Calculated properties

Compound	Symmetry	Method	Result
FeGe2O4	No. 74	HSE06 hybrid DFT	ε_inf 5.11; refraction index 2.26; optical birefringence 0.020; below-gap reflectance 0.150; high-frequency polarizability α∞ 11.4 Å³ per formula unit
AlCu2Ti	No. 194	r2SCAN meta-GGA	Cu-site Vzz -0.18 ×10²¹ V/m²; Cu-site field-gradient asymmetry parameter 0.00; unsigned quadrupole coupling constant (QCC) of Cu 0.980 MHz; highest Cu NQR frequency 0.490 MHz; Ti-site Vzz -2.09 ×10²¹ V/m²; Ti-site field-gradient asymmetry parameter 0.00